Calculated properties

β-SnF2 in P212121 was studied in DFT-r2SCAN, where its calculated smallest direct band-gap energy Eg,dir equals 4.26 eV and its calculated band-gap energy (incl. SOC) equals 3.64 eV.

Within DFT-HSE06, ZnIn2SeS3 in P1, #1 is found to have a calculated smallest direct band-gap energy Eg,dir of 2.35 eV.

Within DFT-HSE06, C12H8F2N2O2 in P-1, #2 is found to have a calculated smallest direct band-gap energy Eg,dir of 3.02 eV and a calculated band-gap energy (incl. SOC) of 3.00 eV.

Within DFT-HSE06, RbCu3S2 (rubidium copper sulfide) in C2/m, #12 is found to have a calculated smallest direct band-gap energy Eg,dir of 1.58 eV and a calculated band-gap energy (incl. SOC) of 1.54 eV.

Bi2NiZrO6 (bismuth nickel zirconium oxide) in P2_1/c, #14 was studied in DFT-HSE06, where its calculated smallest direct band-gap energy Eg,dir equals 3.86 eV and its calculated band-gap energy (incl. SOC) equals 3.28 eV.

Within DFT-HSE06, TlPb2YCl8 (thallium lead yttrium chloride) in P2/m, #10 is found to have a calculated smallest direct band-gap energy Eg,dir of 4.40 eV, a calculated band-gap energy (incl. SOC) of 3.46 eV and a calculated min. direct gap (incl. SOC) of 3.86 eV.

Pb2ZrO6 (lead zirconium oxide) in Pnnm, #58 was studied in DFT-HSE06, where its calculated smallest direct band-gap energy Eg,dir equals 1.74 eV, its crystal density equals 8.24 g/cm³ and its formation energy ΔEcp relative to the most competing phases equals 26 meV atom⁻¹.

Li3MnH7 (lithium manganese hydride) in Cm, #8 was studied in DFT-HSE06, where its calculated smallest direct band-gap energy Eg,dir equals 2.82 eV.

Within r2SCAN+rVV10, SrMgBiF (strontium magnesium bismuth fluoride) in P4/nmm, #129 is found to have a calculated smallest direct band-gap energy Eg,dir of 1.28 eV and a calculated band-gap energy (incl. SOC) of 0.72 eV.

Within DFT-HSE06, SrScO(BO3) in Pnma, #62 is found to have a calculated smallest direct band-gap energy Eg,dir of 5.94 eV.

FeOsO4 (iron osmium oxide) in I4_1md, #109 was studied in DFT-HSE06, where its calculated smallest direct band-gap energy Eg,dir equals 1.38 eV.

Within DFT-HSE06, Cd3SeS2 in Cmc2_1, #36 is found to have a calculated smallest direct band-gap energy Eg,dir of 2.00 eV.

Within DFT-HSE06, Cd3Te2S in P31m is found to have a calculated smallest direct band-gap energy Eg,dir of 1.20 eV.

Within DFT-HSE06, KMgP in P4/nmm is found to have a calculated smallest direct band-gap energy Eg,dir of 2.63 eV.

BaVO2(SeO3)F in Pbca, #61 was studied in DFT-HSE06, where its calculated smallest direct band-gap energy Eg,dir equals 4.57 eV and its calculated band-gap energy (incl. SOC) equals 4.57 eV.

Within DFT-HSE06, MgScNpO6 (magnesium scandium neptunium oxide) in P-31c, #163 is found to have a calculated smallest direct band-gap energy Eg,dir of 2.85 eV, a calculated band-gap energy (incl. SOC) of 2.53 eV and a calculated min. direct gap (incl. SOC) of 2.53 eV.

KBeF3 (potassium beryllium fluoride) in P2_12_12_1, #19 was studied in DFT-HSE06, where its calculated smallest direct band-gap energy Eg,dir equals 9.43 eV and its calculated band-gap energy (incl. SOC) equals 9.40 eV.

Within r2SCAN+rVV10, K2TlUS4 (potassium thallium uranium sulfide) in P2/m, #10 is found to have a calculated smallest direct band-gap energy Eg,dir of 0.84 eV and a calculated band-gap energy (incl. SOC) of 0.54 eV.

Within DFT-HSE06, CuTh2(PO4)3 in C2/c, #15 is found to have a calculated smallest direct band-gap energy Eg,dir of 4.89 eV, a calculated band-gap energy (incl. SOC) of 4.89 eV and a calculated min. direct gap (incl. SOC) of 4.89 eV.

Within r2SCAN+U+rVV10, Ni2MnCl6 (nickel manganese chloride) in C2/m, #12 is found to have a calculated smallest direct band-gap energy Eg,dir of 2.66 eV.

Within DFT-HSE06, K2SnCl4 (potassium tin chloride) in Cmmm, #65 is found to have a calculated smallest direct band-gap energy Eg,dir of 4.12 eV, a calculated band-gap energy (incl. SOC) of 3.66 eV and a calculated min. direct gap (incl. SOC) of 4.08 eV.

Sr2H2S in P-3m1, #164 was studied in DFT-r2SCAN, where its calculated smallest direct band-gap energy Eg,dir equals 3.43 eV.

Ag2InAlO4 in P-3m1 was studied in r2SCANh, where its calculated smallest direct band-gap energy Eg,dir equals 2.85 eV, its calculated band-gap energy (incl. SOC) equals 1.92 eV, its crystal density equals 6.87 g/cm³ and its formation energy ΔEcp relative to the most competing phases equals 98 meV atom⁻¹.

Within r2SCAN+U+rVV10, TlCuPuBr6 (thallium copper plutonium bromide) in C2/c, #15 is found to have a calculated smallest direct band-gap energy Eg,dir of 0.13 eV.